Simulation summary

Crystal & Symmetry & Functional & Magnetic anisotropy constant [MJ/m³] & Magnetic anisotropy energy [meV per magnetic atom] & Spin magnetisation [T] \\
\hline
MnSnVF6 & P-31c & r2SCAN + SOC & 0.080 & 0.033 & 0.17 \\